When Ca(SH)I (P6_3mc) is calculated with r2SCAN+rVV10, the mean electron effective mass is 0.72 electron masses.
We ran r2SCAN on V4Ru5Cu (P4/mmm) and found that its log moment slope with log volume is 5.95 and its hydrostatic bulk modulus is 251 GPa.